Rh<sub>8</sub>Pt<sub>3</sub> (space group C2/m) by DFT-r2SCAN -> bare intraband plasma frequency ħω_p 7.99 eV, lowest principal unscreened plasma frequency 7.73 eV, lowest plasmon energy ħω_pl 8.54 eV, plasmonic quality factor −ε<sub>1</sub>/ε<sub>2</sub> at 633 nm 1.2, absorptance averaged over the solar spectrum in the opaque limit 16 %, luminous transmittance T<sub>lum</sub> for a 10 nm thin film 11 %